{"compound": "olivine-type Ca2GeS4", "system": "at 300 K", "method": "r2SCAN+rVV10", "median free path (heat carriers) [nm]": 42, "median speed (heat carriers) [km/s]": 2.3, "median lifetime (heat carriers) [ps]": 16}
{"compound": "CeBiOS2", "space_group": "P4/nmm", "system": "at 300 K", "method": "r2SCAN+rVV10", "median free path (heat carriers) [nm]": 4.1, "median speed (heat carriers) [km/s]": 2.4, "median lifetime (heat carriers) [ps]": 1.7}
{"compound": "YWB4", "space_group": "Pbam", "system": "at 300 K", "method": "r²SCAN", "median free path (heat carriers) [nm]": 240, "median speed (heat carriers) [km/s]": 4.3, "median lifetime (heat carriers) [ps]": 57}
{"compound": "CoAlO3", "space_group": "R-3", "system": "at 300 K", "method": "r2SCAN+U", "median free path (heat carriers) [nm]": 85, "median speed (heat carriers) [km/s]": 5.2, "median lifetime (heat carriers) [ps]": 14}
{"compound": "A15 V3Ir", "space_group": "Pm-3n", "system": "at 600 K", "method": "r²SCAN", "median free path (heat carriers) [nm]": 30, "median speed (heat carriers) [km/s]": 2.6, "median lifetime (heat carriers) [ps]": 15}
{"compound": "HgCd2Te3", "space_group": "Cc", "system": "at 300 K", "method": "r2SCAN+rVV10", "median free path (heat carriers) [nm]": 37, "median speed (heat carriers) [km/s]": 1.4, "median lifetime (heat carriers) [ps]": 26}
{"compound": "Zn2SnSiN4", "space_group": "I-4", "system": "at 300 K", "method": "r²SCAN", "median free path (heat carriers) [nm]": 280, "median speed (heat carriers) [km/s]": 3.9, "median lifetime (heat carriers) [ps]": 62}
{"compound": "Sb2S3", "space_group": "P-1", "system": "at 300 K", "method": "r2SCAN+rVV10", "median free path (heat carriers) [nm]": 16, "median speed (heat carriers) [km/s]": 1.4, "median lifetime (heat carriers) [ps]": 11}
{"compound": "Ta2Co2AlSb", "space_group": "I-42d", "system": "at 600 K", "method": "r²SCAN", "median free path (heat carriers) [nm]": 49, "median speed (heat carriers) [km/s]": 3.0, "median lifetime (heat carriers) [ps]": 15}
{"compound": "MnZrSnO6", "space_group": "P4_2nm", "system": "at 300 K", "method": "r2SCAN+U", "median free path (heat carriers) [nm]": 50, "median speed (heat carriers) [km/s]": 3.8, "median lifetime (heat carriers) [ps]": 12}
{"compound": "MgFeGaO4", "space_group": "Imma", "system": "at 600 K", "method": "r2SCAN+U", "median free path (heat carriers) [nm]": 58, "median speed (heat carriers) [km/s]": 4.3, "median lifetime (heat carriers) [ps]": 11}
{"compound": "monoclinic As2Se3", "space_group": "P21/c", "system": "at 600 K", "method": "r2SCAN+rVV10", "median free path (heat carriers) [nm]": 8.4, "median speed (heat carriers) [km/s]": 1.5, "median lifetime (heat carriers) [ps]": 5.2}
{"compound": "ZnNiAlO4", "space_group": "C2/c", "system": "at 300 K", "method": "r2SCAN+U", "median free path (heat carriers) [nm]": 130, "median speed (heat carriers) [km/s]": 4.2, "median lifetime (heat carriers) [ps]": 24}
{"compound": "Rb2P2S6", "space_group": "Immm", "system": "at 300 K", "method": "r2SCAN+rVV10", "median free path (heat carriers) [nm]": 8.5, "median speed (heat carriers) [km/s]": 2.0, "median lifetime (heat carriers) [ps]": 4.0}
{"compound": "Y3TaO7", "space_group": "P-1", "system": "at 300 K", "method": "r²SCAN", "median free path (heat carriers) [nm]": 36, "median speed (heat carriers) [km/s]": 3.3, "median lifetime (heat carriers) [ps]": 8.8}
{"compound": "Zn2TiF8", "space_group": "C2/m", "system": "at 300 K", "method": "r²SCAN", "median free path (heat carriers) [nm]": 12, "median speed (heat carriers) [km/s]": 2.5, "median lifetime (heat carriers) [ps]": 3.7}
{"compound": "CaNi2O4", "space_group": "P2/c", "system": "at 600 K", "method": "r2SCAN+U", "median free path (heat carriers) [nm]": 15, "median speed (heat carriers) [km/s]": 4.1, "median lifetime (heat carriers) [ps]": 3.6}
{"compound": "CuBO2", "space_group": "I-42d", "system": "at 600 K", "method": "r²SCAN", "median free path (heat carriers) [nm]": 0.91, "median speed (heat carriers) [km/s]": 3.2, "median lifetime (heat carriers) [ps]": 0.27}
{"compound": "Cu3MgScSe4", "space_group": "P-43m", "system": "at 300 K", "method": "r²SCAN", "median free path (heat carriers) [nm]": 61, "median speed (heat carriers) [km/s]": 2.0, "median lifetime (heat carriers) [ps]": 24}
{"compound": "Ba2HBr2F", "space_group": "P-4m2", "system": "at 300 K", "method": "r2SCAN+rVV10", "median free path (heat carriers) [nm]": 17, "median speed (heat carriers) [km/s]": 1.7, "median lifetime (heat carriers) [ps]": 11}
{"compound": "SrCu2O4", "space_group": "I4_1/a", "system": "at 300 K", "method": "r²SCAN", "median free path (heat carriers) [nm]": 70, "median speed (heat carriers) [km/s]": 3.0, "median lifetime (heat carriers) [ps]": 22}
{"compound": "KPrSiSe4", "space_group": "P2_1", "system": "at 600 K", "method": "r2SCAN+rVV10", "median free path (heat carriers) [nm]": 6.4, "median speed (heat carriers) [km/s]": 1.6, "median lifetime (heat carriers) [ps]": 3.5}
{"compound": "CoMn3O8", "space_group": "P63mc", "system": "at 600 K", "method": "r2SCAN+U", "median free path (heat carriers) [nm]": 42, "median speed (heat carriers) [km/s]": 4.1, "median lifetime (heat carriers) [ps]": 10}
{"compound": "double perovskite Ca2InTaO6", "system": "at 300 K", "method": "r²SCAN", "median free path (heat carriers) [nm]": 37, "median speed (heat carriers) [km/s]": 3.2, "median lifetime (heat carriers) [ps]": 8.5}
{"compound": "LaTiSbO6", "space_group": "P312", "system": "at 600 K", "method": "r²SCAN", "median free path (heat carriers) [nm]": 6.7, "median speed (heat carriers) [km/s]": 2.8, "median lifetime (heat carriers) [ps]": 2.5}
{"compound": "SrCaMgSbP", "space_group": "Cmc2_1", "system": "at 600 K", "method": "r2SCAN+rVV10", "median free path (heat carriers) [nm]": 18, "median speed (heat carriers) [km/s]": 2.3, "median lifetime (heat carriers) [ps]": 7.4}
{"compound": "Fe3Al2Si4", "space_group": "Cmcm", "system": "at 600 K", "method": "r²SCAN", "median free path (heat carriers) [nm]": 9.8, "median speed (heat carriers) [km/s]": 4.2, "median lifetime (heat carriers) [ps]": 2.3}
{"compound": "Ca2VN3", "space_group": "C2/c", "system": "at 300 K", "method": "r²SCAN", "median free path (heat carriers) [nm]": 14, "median speed (heat carriers) [km/s]": 3.4, "median lifetime (heat carriers) [ps]": 3.8}
{"compound": "Mg3VO4", "space_group": "Cmmm", "system": "at 600 K", "method": "r2SCAN+U", "median free path (heat carriers) [nm]": 19, "median speed (heat carriers) [km/s]": 5.1, "median lifetime (heat carriers) [ps]": 3.3}
{"compound": "NiS6F2", "space_group": "C2/m", "system": "at 300 K", "method": "r2SCAN+rVV10", "median free path (heat carriers) [nm]": 7.0, "median speed (heat carriers) [km/s]": 2.5, "median lifetime (heat carriers) [ps]": 2.2}
{"compound": "YCu2O4", "space_group": "C2/c", "system": "at 600 K", "method": "r²SCAN", "median free path (heat carriers) [nm]": 31, "median speed (heat carriers) [km/s]": 3.3, "median lifetime (heat carriers) [ps]": 8.3}
{"compound": "2H-CrSe2", "system": "at 600 K", "method": "r2SCAN+rVV10", "median free path (heat carriers) [nm]": 44, "median speed (heat carriers) [km/s]": 2.6, "median lifetime (heat carriers) [ps]": 15}